Task: estimate the DFT (r2SCAN) result for Ti3V2Mn3 [Immm, No. 71].
Answer: density 6.25 g/cm³, energy above competing phases 45 meV/atom, cohesive energy 4.24 eV/atom and states at Fermi level 0.77 per eV per atom